Computed values

crystal	space group	system	functional	remark	result
Sr2AgCu	R3m	-	r²SCAN	doubtful	mean Fermi speed 4.871 10⁵ m/s; ω_p ∥ c 3.972 eV; ρλ along the c-axis 21.03 10⁻¹⁶ Ω m²
RhZnTe	F-43m	+2.4% biaxial strain in the (110) plane	r²SCAN	-	mean Fermi speed 6.302 10⁵ m/s; energy difference ΔE with respect to the unstrained lattice 6.548 meV per atom; mean biaxial stress (tension positive) 1.954 GPa
Ga2RhRu	Fm-3m	-	LDA	doubtful	mean Fermi speed 7.828 10⁵ m/s
AuGeAs2	C2/m	at 20 GPa	GGA-PBEsol	doubtful	mean Fermi speed 10.03 10⁵ m/s
GaFe2Ti	Fm-3m	+0.75% biaxial strain in the (001) plane	r²SCAN	doubtful	mean Fermi speed 2.465 10⁵ m/s; degree of spin polarisation around E_F -45.05 %; highest spin moment of any atom 2.520 μB; energy difference ΔE with respect to the unstrained lattice -9.257 meV per atom; mean biaxial stress (tension positive) 1.570 GPa
Ti3Al	Pm-3m	on the lattice of Ti3In	revTPSS	doubtful	mean Fermi speed 1.590 10⁵ m/s
GaZnBa2	Imm2	-	HSE12s+SOC	-	mean Fermi speed 3.907 10⁵ m/s
CaGe	Cmcm	-	PBEsol+D3	doubtful	mean Fermi speed 3.770 10⁵ m/s
InAg3	Pmm2	-	LDA	doubtful: the cells may differ in a second way, such as a distortion that only some of them made, so their differences needn't come from the stated change	mean Fermi speed 10.38 10⁵ m/s
FeMoV2	Fm-3m	-	HSE	doubtful	mean Fermi speed 3.591 10⁵ m/s
IrCu3	R-3m	-	r2SCAN+SOC	doubtful	mean Fermi speed 4.548 10⁵ m/s